CdHg$_2$SeO$_6$ in No. 2 | r²SCAN | conventional cell volume (Z = 2): 311.1 Å³
ordered GeS$_{0.6}$Se$_{0.4}$ in No. 166 | GGA-PBEsol | conventional cell volume (hexagonal axes, 30 atoms): 599.5 Å³